DFT-PBEsol gives Ir3Si4 (R-3m) a unit-cell volume (hexagonal axes) of 318.1 Å³ and a number of atoms in the cell of 21.
DFT-r2SCAN predicts that AgAsO3 (#12) has a unit cell volume (Z = 4) of 243.8 Å³.
DFT-PBEsol predicts that TlBiSe2 (#166) has a volume of the unit cell (hexagonal axes, 12 atoms) of 343.7 Å³.
r²SCANh gives La2Bi4O9 (#5) a cell volume V of 503.7 Å³, a number of formula units Z of 2 and a volume per atom of 16.79 Å³.
DFT (LDA) predicts that AlBP2 (#8) has a unit cell volume (24 atoms) of 390.5 Å³.
DFT-r2SCAN gives Th2Pd2In (P4/mbm) a volume of the conventional unit cell (Z = 2) of 240.5 Å³ and a volume per atom of 24.05 Å³.
PET-OMat-S (machine-learned potential) predicts that Hf2TaNbSi2 (Immm) has a volume of the unit cell (12 atoms) of 215.4 Å³.
DFT-PBEsol predicts that NbNi (#129) has a unit cell volume of 56.49 Å³ and a number of formula units Z of 2.
DFT-r2SCAN gives KAgHfTe2S (Pnma) a unit cell volume (24 atoms) of 672.5 Å³.
DFT-r2SCAN gives La2Lu6Ga (#139) a unit cell volume (18 atoms) of 526.0 Å³.
DFT (LDA) predicts that Hf3Fe (#123) has a volume of the unit cell of 69.46 Å³, a number of formula units Z of 1 and a volume per atom of 17.36 Å³.
DFT-PBEsol predicts that TiRh2Ge2 (Fmmm) has a unit cell volume of 313.5 Å³ and a number of atoms in the cell of 20.
rSCAN predicts that SrPd2CdAl (#119) has a unit cell volume of 216.3 Å³ and a number of formula units Z of 2.
DFT-r2SCAN gives NaLaTi2O6 (#63) a cell volume V (40 atoms) of 488.0 Å³.
DFT-r2SCAN gives Sr2MgAlN3 (#14) a volume of the unit cell (Z = 4) of 447.2 Å³ and a volume per atom of 15.97 Å³.
PET-OMAD-S (machine-learned potential) predicts that HfN (#194) has a cell volume of 45.37 Å³ and a number of atoms in the cell of 4.
DFT-r2SCAN predicts that PbNbNO2 (P4/mmm) has a conventional cell volume (Z = 1) of 66.92 Å³.
PET-OMAD-S (machine-learned potential) predicts that Ti2WAl3 (#65) has a cell volume (Z = 2) of 184.9 Å³.
rev-vdW-DF2 gives SnMoS2Se2 (#10) a volume of the unit cell of 132.4 Å³ and a number of atoms in the cell of 6.
PET-MAD-S 1.6 (machine-learned potential) gives TiRh4In2Ga (#123) a cell volume (Z = 1) of 123.0 Å³ and a volume per atom of 15.37 Å³.
SG4 gives CaAlSi (Imma) a unit cell volume of 227.6 Å³ and a number of formula units Z of 4.
DFT-PBEsol gives In2Al3O8 (#12) a unit cell volume of 274.9 Å³ and a number of atoms in the cell of 26.
DFT-PBEsol gives CaZn5 (#191) a unit cell volume of 100.6 Å³, a number of atoms in the cell of 6 and a volume per atom of 16.76 Å³.
PET-OMat-S (machine-learned potential) gives SrCoSO2 (#123) a unit-cell volume of 75.37 Å³, a number of formula units Z of 1 and a volume per atom of 15.07 Å³.
DFT-r2SCAN predicts that Hg3ZnTe4 (#121) has a unit-cell volume of 537.4 Å³, a number of formula units Z of 2 and a volume per atom of 33.59 Å³.
rigid-ion Morse (force field) predicts that BaSr2Si3O9 (#160) has a volume of the conventional unit cell (hexagonal axes, 45 atoms) of 526.7 Å³ and a volume per atom of 11.70 Å³.
r²SCAN+rVV10 gives GdSiCl (#164) a unit cell volume (6 atoms) of 138.7 Å³.
r²SCAN+U predicts that MnMoF5 (#15) has a unit cell volume (Z = 4) of 406.8 Å³ and a volume per atom of 14.53 Å³.
RPBE gives tetragonal Pt2Si a unit cell volume of 96.19 Å³, a number of atoms in the cell of 6 and a volume per atom of 16.03 Å³.
r²SCAN+rVV10 gives DyCdInCl6 (#163) a volume of the conventional unit cell (18 atoms) of 538.6 Å³.
BEEF-vdW predicts that WSiC2 (P63mc) has a conventional cell volume of 94.20 Å³ and a number of atoms in the cell of 8.
DFT-PBE predicts that ScHf2B2O (Cmmm) has a volume of the unit cell (Z = 2) of 151.2 Å³.